DFT results

NiNb4C2S4 [P2/m, #10] by DFT-HSE06 → calculated energy gap 0.00 eV
Ta3Tl [P4/mmm, #123], under an applied pressure of 3 GPa by GW (G₀W₀@PBEsol) → density of states within about 0.2 eV of the Fermi energy 0.494 states/eV per atom, mean magnitude of the group velocity on the Fermi surface 3.979 10⁵ m/s
Sr2Pd4P3 [I-4m2, #119] by DFT-r2SCAN → reflectance at 450 nm 35 %, reflectance at 550 nm 40 %, reflectance at 633 nm 49 %, reflectance at 650 nm 49 %
RaGeN2 [Cmce, #64] by DFT-r2SCAN → m_e* (DOS) 0.25 m₀, effective DOS N_c (T = 300 K) 3.2e+18 cm^-3, ΔE to next CB 1.17 eV, m_h* 1.6 m₀, hole DOS mass m_dh 4.1 m₀, N_v at 300 K 2.1e+20 cm^-3
Cd2FeSbO6 [R3, #146] by r2SCAN+U → magnetic moment 0.00 μ_B/atom
TaNi2Sb2 [Pnma, #62] by r2SCAN+rVV10 → reflectance dip wavelength 630 nm, reflectivity at the bottom of the spectral dip 45 %
TiSn2Pt2Te10 [P3m1, #156] by rev-vdW-DF2 → formation enthalpy -0.32 eV per atom
8H hexagonal perovskite Ba2CrTaO6 by r2SCAN+U → highest phonon frequency ω_max 837 1/cm, first moment of the normalized phonon density of states 321 1/cm, Debye temperature from the first moment of the phonon density of states 617 K, largest phonon band gap 56 1/cm, zero-point vibrational energy (ZPVE) 59.8 meV per atom, mass-specific isochoric heat capacity at 298 K 0.330 J/(g K)
Ca2SnSe3 [P-3m1, #164] by r2SCAN+rVV10 → compression modulus 54 GPa
cobalt carbodiimide [P6_3/mmc, #194] by DFT (LDA) → frequency of the lowest Γ-point optical mode (negative values denote imaginary frequencies) 87.15 1/cm
Li2CdPb [Fm-3m], neutral Li vacancy, Li-rich by DFT-r2SCAN → formation energy 0.89 eV
PrZn3P3 [P63/mmc] by DFT-r2SCAN (remark: 4f levels left out) → formation energy relative to the convex hull 0.0 meV per atom, volumetric mass density 5.04 g/cm³
C14H9F3N3 [P-1, #2] by r2SCAN+rVV10 shifted to the HSE06 gap → calculated absorption onset relative to the band gap 0.03 eV, direct optical absorption onset E_onset at 10 μm⁻¹ 3.29 eV, direct contribution to the absorption coefficient at 589 nm 0.00 per μm, theoretical maximum power conversion efficiency of a 0.5 μm thick solar cell from direct absorption 4.5 %
Si2GeC [P-4m2, #115] by DFT-r2SCAN → mean atomic volume 15.1 Å3/atom
Na2Ga4O7(0001) surface [P-31m, #162] by r2SCAN+rVV10 → surface energy per unit area 1.19 J m⁻²
NaLi2BiI6 [R3, #146], under biaxial strain of +3% in the (0001) plane by DFT-r2SCAN (remark: without LO-TO splitting) → highest-frequency Γ mode without LO–TO splitting 185 1/cm
ScNbMoGa [P4mm, #99] by r2SCAN-L → formation enthalpy -0.27 eV per atom
FeGeAsO [Pmc2_1, #26] by DFT-r2SCAN → magnitude of e²qQ/h at the O site 3.68 MHz, highest-frequency O NQR line 1.10 MHz
ScNi2Pt2Au [Imm2, #44], under biaxial strain of +2.4% in the (001) plane by rev-vdW-DF2 → density of states within about 0.2 eV of the Fermi energy 0.857 states/eV per atom
SnTeS4 [P2/m], sheet, 4 layers by rVV10 → cleaving energy 0.38 J m⁻²
CaYAuSe3 [P2_1/m, #11] by DFT-r2SCAN → number of electrons in occupied 4d states per Y atom 1.9, number of electrons in occupied 5d states per Au atom 9.7, DOS-weighted average of E − E_F over occupied Au 5d states -4.36 eV, number of electrons in occupied 4p states per Se atom 4.9, DOS-weighted average of E − E_F over occupied Se 4p states -2.98 eV
PtTi2S3Se3 [P3m1, #156] by r2SCAN+rVV10 (remark: without LO-TO splitting) → highest-frequency Γ mode without LO–TO splitting 356 1/cm
BaSrNp2O6 [Cmmm, #65] by DFT-r2SCAN → formation enthalpy -3.38 eV per atom
CsBiBe2Br8 [R-3, #148] by r2SCAN+rVV10 → mean atomic volume 30.1 Å3/atom
rock-salt tin(II) telluride by r2SCAN+rVV10 → −ε′/ε″ (633 nm) 0.76, solar absorptivity of the opaque material 30 %, VLT (10 nm film) 12 %, mean imaginary part of the interband dielectric function from 800 to 2500 nm 46
WFeBi2 [Cm] by r2SCAN+rVV10 → volumetric mass density 11.07 g/cm³, energy relative to the most stable decomposition products 75 meV per atom, atomisation energy per atom 4.53 eV per atom
LaMg2GaN [Cmcm, #63] by DFT-r2SCAN → formation enthalpy -0.71 eV per atom
a-Ta22.6Al8.4O69 by r2SCAN+rVV10 (remark: a learned potential made the glass; this method failed its lab check; its conductivities tend to be low) → Allen–Feldman thermal conductivity κ_AF at 300 K 0.675 W/m-K, thermal diffusivity at 300 K 0.305 mm²/s
Mg2CrO2(BO3) [Pbam, #55] by DFT-HSE06 → calculated lowest direct bandgap 5.11 eV
Ti2RuAl3 [P6_3/mmc, #194] by DFT-r2SCAN → magnetic moment 0.10 μ_B/atom
Ag2MnSnTe4 [I-42m, #121] by r2SCAN+rVV10 → average Bader charge of Ag 0.13 e, average Bader charge of Mn 0.96 e, average Bader charge of Sn 0.82 e, average Bader charge of Te -0.51 e
amorphous Sm0.9Ta0.1O1.6 on GaN by r2SCAN with hybrid band edges (remark: a learned potential made the glass; this method failed a lab check: barrier for electrons; 4f levels left out) → conduction band offset (CBO, Sm0.9Ta0.1O1.6 relative to GaN) 1.304 eV